Computed values

formula; space group; theory; unit cell volume [Å³]; number of atoms in the cell
MgNiZnSn; F-43m, no. 216; r2SCAN meta-GGA; 258.7; 16